Calculated properties

| Formula | Symmetry | Case | Functional | Remark | Result | measured |
|---|---|---|---|---|---|---|
| CuMgBa(100) slab | P4/nmm, #129 | 10.8 Å film | DFT-r2SCAN | - | surface formation energy 0.65 J m⁻² | - |
| Sr3As4 | Fdd2 | P on As's site, site 16b at 0.09 0.5 0.0, in the growth that favours it most | r²SCAN+rVV10 with HSE06 band edges | - | formation energy at the VBM for charge state +2 0.46 eV; formation energy at the VBM for charge state 0 0.06 eV | - |
| MoTe2 | P21/m | - | r²SCAN+rVV10 | - | N(EF) including spin-orbit coupling 0.19 per eV per atom | - |
| Cu on ZnO(0001) | - | - | r²SCAN with HSE06 band edges | this method failed its lab check | Schottky barrier to the conduction band 0.14 eV; Schottky barrier to the valence band 2.36 eV | Cu on ZnO: Schottky barrier for electrons = 0.45 eV (300 K, n-type; average where reported values spread) |
| PtMgGe | Pnma, #62 | - | DFT-r2SCAN | - | V/N 17.0 Å3/atom | - |
| Ba5Nb2O11 | C2/c, #15 | - | DFT-r2SCAN | - | nearest-neighbour spacing d(O–O) 1.49 Å; first-neighbor distance r(Nb–O) 1.89 Å; first-neighbor distance r(Ba–O) 2.57 Å | - |
| monoclinic BiVO4(010) on Rb2PtCl6(100) | - | - | r²SCAN+rVV10 with HSE06 band edges | - | valence band discontinuity ΔEv (positive if higher in BiVO4) -0.80 eV | - |
| Ge7S2SeTe4 | R3m, #160 | +1.6% biaxial strain in the (0001) plane | DFT-r2SCAN | - | lattice parameter a 4.102 Å; c-axis length 73.55 Å; ρ 5.402 g/cc; mean NN distance 2.728 Å; shortest Ge–neighbor distance in the first coordination shell 2.603 Å; d_max from Ge to its first coordination shell 3.258 Å | - |